Simulation summary

Calculations on Ca₂TiPtO₆ (space group I4/m) with HSE06 yield a cell volume V of 226.2 Å³, a number of formula units Z of 2 and a volume per atom of 11.31 Å³.
Calculations on MgCdSeS (space group P1) with r²SCAN yield a unit-cell volume of 199.8 Å³, a number of formula units Z of 2 and a volume per atom of 24.97 Å³.